Simulation summary

Task: estimate the r2SCAN result for the (031) surface of K6SeS2 (Immm).
Answer: γ_surf 0.20 J/m^2

Q: What does r2SCAN give for CaFeOSe (013) (Pnma, #62)?
A: The γ_surf is 0.47 J/m^2.

Q: What does r2SCAN give for the (201) surface of Nb2C (Pnma)?
A: The γ_surf is 2.88 J/m^2.

Q: What does r2SCAN+rVV10 give for the (101̄4) surface plane of NaYbS₂ (sodium ytterbium sulfide) (R3̄m, #166)?
A: The γ_surf is 0.62 J/m^2.

Q: What does r2SCAN give for mullite-type Bi₂Ga₄O₉ (010) (terminated by Bi (out of BiGa) over 2 O, Ga (out of BiGa), O, O, Ga₂O, O, O, BiGa, 2 O, 2 O, BiGa and O)?
A: The γ_surf is 0.77 J/m^2.

Q: What does r2SCAN give for GdAl₂₃GeSi₅O₄₈ (001) (Pm, #6) (remark: may be polar)?
A: The γ_surf is 1.19 J/m^2.

Q: What does r2SCAN+rVV10 give for the (2-1-12) surface of Pb3Bi2Te6 (P3112)?
A: The γ_surf is 0.41 J/m^2.

Q: What does r2SCAN+rVV10 give for BiAs₃Te₆ (112̄0) (R3m, #160)?
A: The γ_surf is 0.44 J/m^2.

Q: What does r2SCAN+rVV10 give for the (221̄) surface plane of Sn₆Te₅ (tin telluride) (C2/m, #12) (remark: perhaps lowered by a distortion)?
A: The γ_surf is 0.23 J/m^2.